DFT results

[r2SCAN] Mg14CuSn [P-6m2]: ε2^inter(0.5 eV) = 152, ε2^inter(0.75 eV) = 111, ε2^inter(1 eV) = 70, ε2^inter(1.25 eV) = 54, ε2^inter(1.5 eV) = 35, ε2^inter(2 eV) = 14
[HSE06] Rb2KEuF6 [P21/c]: calculated minimum direct band gap = 5.31 eV